r²SCAN predicts that a substitutional Ni impurity at the Si site (Ni(Si)) in epsilon-FeSi in P2_13, cubic (site fraction 1/16) (remark: doubtful: the moment doesn't fit the electron count, so bands are partly filled on this k-mesh) has a net μ_spin per cell of 21.55 μB and a highest spin moment of any atom of 2.194 μB.